First-principles data

| Compound | Symmetry | Theory | Unit cell volume [Å³] | Number of atoms in the cell |
|---|---|---|---|---|
| Ru2Co3Ni3 | P-4m2 | GGA-PBEsol | 88.70 | 8 |